We ran DFT (r2SCAN) on Mg2STe [P3m1, no. 156] and found that its conventional cell volume (4 atoms) is 111.0 Å³ and its volume per atom is 27.74 Å³.

When At2BrCl5 [Cm, no. 8] is calculated with PET-MAD-S 1.6+D3(BJ) (machine-learned potential), the cell volume is 506.5 Å³ and the number of formula units Z is 2.